Simulation summary

| Formula | Space group | Case | Theory | Result | experimental value |
|---|---|---|---|---|---|
| Mg2Ga2Se5 | P-3m1 | - | HSE06 | calculated E_gap 1.4 eV | - |
| ZnO | F-43m | +1% uniaxial strain along [001] | PBEsol | density 5.729 g/cm³; mean nearest-neighbour (NN) spacing 1.971 Å; shortest center-to-vertex distance in the Zn coordination polyhedron 1.971 Å; distance from Zn to its farthest first-shell neighbor 1.971 Å; average transverse strain -0.437 % | unstrained ZnO (zincite, P63mc): density 5.61 g/cm³ |
| NiMnO(PO4) | C2/c | - | r2SCAN+U | density 4.31 g/cm³ | - |
| Pb2PtO6 | Pnnm | no spin | r2SCAN | volume 15 Å3/atom | - |
| Au3TlSi | Amm2 | - | r2SCAN | volume 22 Å3/atom | - |
| Ba3Ti3O6(BO3)2 | P31m | start: r²SCAN | GW (G0W0@r2SCAN) | calculated E_gap 4.7 eV | - |
| 2H-ZnS | - | +2% biaxial strain in the (0001) plane | HSE06 | calculated lowest direct band-gap energy E_dir 3.432 eV | unstrained ZnS (2H, P63mc): band gap 3.91 eV (2 K, gap at Gamma) |
| MgZn2O3 | I-4m2 | +3% uniaxial strain along [001] | PET-MAD-S 1.6 (machine-learned potential) | volume 12 Å3/atom | - |
| AlAs | - | -0.8% biaxial strain in the (110) plane | r2SCAN | calculated lowest direct band-gap energy E_dir 2.681 eV | unstrained AlAs (F-43m): smallest direct gap 3.02 eV (298 K, at zone centre) |
| Li2BaTiS4 | I-42m | - | PBE | density 2.92 g/cm³; decomposition energy ΔE_d (compound minus competing phases) 7 meV/atom; crystal binding energy relative to isolated atoms 4.39 eV atom⁻¹ | - |
| KNi2O4 | R-3m | - | r2SCAN+U | density 4.19 g/cm³ | - |
| Al3As2Sb | I-4m2 | - | PBEsol | c13 49.10 GPa; c33 94.99 GPa; c44 44.57 GPa; ν_VRH 0.272; Vickers hardness predicted by an empirical model 5.274 GPa; longitudinal wave speed c_L in a polycrystal 5.340 km/s | - |